First-principles data

r2SCAN+rVV10 run on Cs2GaSb2 in Pnma, (210) surface finished: γ_surf = 0.3 J/m^2